First-principles data

Calculations on KTl2NiBr6 [P21/c] with r2SCAN+U+rVV10 yield a hull distance of 92 meV/atom, a DOS at the Fermi level of 0.52 per eV per atom, a γ_bare of 12.3 mJ/(mol K²), a D_calc of 5.48 g/cm³ and a ΔE_f with SOC of -0.886 eV per atom.

Calculations on Ca2RuSn2 [C2/m] with r²SCAN yield a hull distance of 83 meV/atom, a cohesive energy (E_coh) of 3.91 eV per atom, a DOS at the Fermi level of 0.66 per eV per atom, a γ_bare of 7.80 mJ/(mol K²), a D_calc of 5.41 g/cm³ and a ΔE_f with SOC of -0.518 eV per atom.